DFT results

compound & symmetry & system & method & remark & result & lab value \\
\hline
V₇O₁₃ & #1 & - & r²SCAN+U & - & mean electron mass 6.60 electron masses & - \\
Hg₂UF₆ & #162 & - & r²SCAN+rVV10 & - & net moment 0.11 μB per atom & - \\
Mg2CdAs2 & Ibca & (110) surface & r2SCAN & - & surface energy 0.65 J/m² & - \\
GaAl₅P₃As₃ & #156 & - & HSE06 & - & calculated band gap 2.16 eV & - \\
RhPd₂Pt₅ & #69 & - & r2SCAN & - & field gradient Vzz (Rh) -1.20 ×10²¹ V/m²; field gradient Vzz (Pd) 1.09 ×10²¹ V/m²; quadrupole coupling size (Pd) 17.3 MHz; highest NQR line (Pd) 5.00 MHz & - \\
Y3LiCu2 & P4/mmm & - & HSE06 & - & lowest optical phonon at the zone centre (negative if imaginary) 64.68 cm⁻¹ & - \\
Au (111)/ZrSiO₄ (100) stack & - & - & r²SCAN+rVV10 with HSE06 band edges & - & electron barrier 2.36 eV & - \\
SrBeSbH & #156 & (112̄0) surface plane & r²SCAN+rVV10 & - & surface energy 0.91 J/m² & - \\
La4N2S3 & C2/m & at 600 K & r²SCAN+rVV10 & - & cubic forces at classical thermal displacements percent of harmonic 21; four phonon percent of heat carrying phonons scattering 11; tunnelling percent of conductivity 6 & - \\
epsilon-InSe & P-6m2 & +1.5% uniaxial strain along [11-20] & LDA & - & lowest optical phonon at the zone centre (negative if imaginary) 17.99 cm⁻¹ & - \\
C2/m Ga2O3(100) on P42/mnm SnO2(101) & - & - & r²SCAN+rVV10 & - & work of separation 1.56 J/m²; shortest distance across 1.87 Å; interface dipole -0.574 eV & - \\
2H-vanadium disulfide & - & - & r²SCAN+rVV10 & - & elastic constant (C11) 182 GPa; elastic constant (C12) 54.8 GPa; elastic constant (C13) 9.3 GPa; elastic constant (C33) 44.8 GPa; elastic constant (C44) 10.3 GPa & - \\
Cs₂AcCo₂O₆ & #166 & - & HSE06 & - & calculated band gap 0.00 eV & - \\
Bi₃IrO₇ & #63 & (1 1 0) surface plane, terminated by a half layer of O over 2 O and Bi and, on the other side, terminated by a half layer of O over 3 O & r2SCAN & - & mean surface energy 0.65 J/m²; mean tensile surface stress averaged over directions -0.1 N/m & - \\
Na₂PdH₂ & #139 & electrons in the conduction band & r²SCAN+SOC & The undoped crystal's own electrons and holes change the coefficient by 10 μV/K or more up to 10²⁰ per cm³ at 300 K, up to 10²⁰ at 600 K and up to 10²¹ at 900 K, and the second set's often at heavier doping and lower temperature too. Those values hang on the overlap, and on giving electrons and holes the same relaxation time. r2SCAN can close a real gap. HSE06 gives these bands no gap & Seebeck coefficient at 900 K (doping 1e+18 per cm³) -55 μV/K; Seebeck coefficient at 900 K (doping 1e+19 per cm³) -56 μV/K; Seebeck coefficient at 900 K (doping 1e+20 per cm³) -57 μV/K; Seebeck coefficient at 900 K (doping 1e+21 per cm³) -50 μV/K & - \\
AgPtAsS2 & Cmc21 & - & HSE06+SOC & - & undoped conductivity over relaxation time (a, 600 K) 0.0088 ×10¹⁸ per Ω m s; undoped conductivity over relaxation time (a, 900 K) 0.16 ×10¹⁸ per Ω m s; undoped conductivity over relaxation time (b, 600 K) 0.0045 ×10¹⁸ per Ω m s; undoped conductivity over relaxation time (b, 900 K) 0.080 ×10¹⁸ per Ω m s; undoped conductivity over relaxation time (c, 600 K) 0.0053 ×10¹⁸ per Ω m s; undoped conductivity over relaxation time (c, 900 K) 0.091 ×10¹⁸ per Ω m s & - \\
LiBH3 & P21/c & (101) surface & r²SCAN+rVV10 & - & surface energy 0.28 J/m² & - \\
Nb₄Cr₂Ga₃C₃ & #15 & - & r2SCAN & - & field gradient Vzz (Cr) 0.59 ×10²¹ V/m²; field gradient's asymmetry (Cr) 0.52; quadrupole coupling size (Cr) 2.15 MHz; highest NQR line (Cr) 1.12 MHz & - \\
barite-type barium chromate & - & - & revPBE & - & energy of formation -2.33 eV per atom & formation enthalpy = -342.2 kcal/mol (298 K) \\
La2B3Br & P-6m2 & - & r2SCAN & - & interband ε2 (3 eV) 8.1; interband ε2 (5 eV) 5.2 & - \\
lanthanum pentaphosphide & #11 & - & derived from HSE06, and from the study of doping limits (r²SCAN, against HSE06's band edges) & - & span between the two doping limits 2.05 eV & - \\
Bi2RuO6 & P-1 & - & r2SCAN & - & calculated band gap 0.55 eV & - \\
K₂AuP & #63 & electrons in the conduction band & r²SCAN+SOC & The undoped crystal's own electrons and holes change the coefficient by 10 μV/K or more up to 10¹⁸ per cm³ at 900 K, and the second set's often at heavier doping and lower temperature too. Those values hang on the gap, and on giving electrons and holes the same relaxation time. r2SCAN usually makes a gap too narrow. HSE06 gives these bands a gap of 1.41 eV & Seebeck coefficient at 600 K (doping 1e+18 per cm³) -482 μV/K; Seebeck coefficient at 600 K (doping 1e+19 per cm³) -288 μV/K; Seebeck coefficient at 600 K (doping 1e+20 per cm³) -125 μV/K; Seebeck coefficient at 600 K (doping 1e+21 per cm³) -57 μV/K & - \\
La₃Ag₂Ga₄ & #12 & - & r2SCAN & - & absorption of a small sphere in water (400 to 700 nm) 17 μm²/μm³; absorption of a small sphere in water (700 to 1350 nm) 4.1 μm²/μm³ & - \\
Ni₈Ge₂Sb & #12 & - & r2SCAN & - & energy of formation -0.15 eV per atom & - \\
Nb₂PdGa & #123 & - & r2SCAN & - & unscreened plasma energy of free electrons 5.97 eV; least unscreened plasma energy over polarisations 4.74 eV; lowest plasmon 16.65 eV; plasmonic quality −ε1/ε2 at 633 nm 0.46; sunlight absorbed by an opaque piece 34 %; daylight through a 10 nm film 24 % & - \\
Sr₂Si₅N₈ & #31 & (0 0 1) surface plane, terminated by Si over Sr & r2SCAN & - & work function 3.75 eV & - \\
In₂SiTe₆ & #15 & - & r²SCAN+rVV10 & - & bulk modulus 16 GPa & - \\
a-Ge₁₃Sb₁₄Te₇₃ (at.%) & - & - & r²SCAN+rVV10 & a learned potential made the glass & density 5.73 g/cm³ & - \\
CrRu8 & I4/mmm & - & MACE-MPA-0 (machine-learned potential) & - & lowest optical phonon at the zone centre (negative if imaginary) 127.0 cm⁻¹ & - \\
molybdenum tetraboride & #194 & - & SCAN & - & volume 8.2 Å³ per atom & - \\
a-Ga₈Se₉₂ (at.%) & - & - & r²SCAN with HSE06's shift & a learned potential made the glass; this method failed a lab check: Tauc gap, between like materials & calculated Tauc gap 1.351 eV & - \\